DFT results

Within DFT (r2SCAN), a (201) slab of alpha-O6SrTa2 (top layer 2 O, then SrO2, from the bulk band edges) is found to have a conduction band minimum below the vacuum level of 2.65 eV.
Br at the O position in a-Si-N-O (40 at.% N and 20 at.% O, balance Si) was studied in hybrid DFT (HSE06) (remark: this method failed its lab check in oxides; a learned potential made the glass), where its σ of ε(+1/0) − E_VBM over sites equals 0.70 eV, its σ of ε(0/-1) − E_VBM over sites equals 0.78 eV and its σ of ε(+1/-1) − E_VBM over sites equals 0.68 eV.
Within DFT (r2SCAN), CuSnTi2 (space group P4/mmm) is found to have a size of the spin moment per titanium atom with spin-orbit interaction included of 0.96 μB.
Within HSEsol, Sr4Zr3SnO12 (space group P4/mmm) (at 2 GPa) is found to have a computed VBM–CBM gap of 4.70 eV.
Within DFT (r2SCAN), CeRhH (space group Cmc21) is found to have a H 1s electron count per atom (filled states) of 1.1 and a barycentre of the filled part of the H 1s band referenced to the Fermi energy of -5.70 eV.
IrNi8S8 (space group Fm-3m) was studied in DFT (r2SCAN), where its size of the spin moment per nickel atom with spin-orbit interaction included equals 0.36 μB and its total spin magnetization with SOC equals 3.63 μB per formula unit.
Br8HgLi3Tl3 (space group R-3m) was studied in r²SCAN+SOC, where its spin-orbit-induced spin splitting in the valence band equals 0.00 meV, its coefficient α of the SOC-induced valence-band spin splitting equals 0.00 eV Å, its SOC-induced conduction-band spin splitting equals 0.00 meV and its SOC-induced spin-splitting parameter α (conduction band) equals 0.00 eV Å.
Within DFT (r2SCAN), Sr2Zn3Sn (space group Fmmm) is found to have a shortest Zn–Zn distance of 2.55 angstrom, a minimum zinc–tin bond distance d_min of 2.71 angstrom, a minimum strontium–zinc bond distance d_min of 3.31 angstrom and a minimum strontium–tin bond distance d_min of 3.44 angstrom.